First-principles data

a learned potential, on slabs that it relaxed and DFT didn't run on tetragonal bismuth oxide (BiO2) (P4/m) finished: mean surface energy of the equilibrium shape, from slabs that a learned potential relaxed and DFT didn't = 0.21 J/m², share of the equilibrium shape on its main form of face, from slabs that a learned potential relaxed and DFT didn't = 80 %, flatness of the equilibrium shape, from slabs that a learned potential relaxed and DFT didn't = 1, elongation of the equilibrium shape, from slabs that a learned potential relaxed and DFT didn't = 2.65, sphericity of the equilibrium shape, from slabs that a learned potential relaxed and DFT didn't = 0.76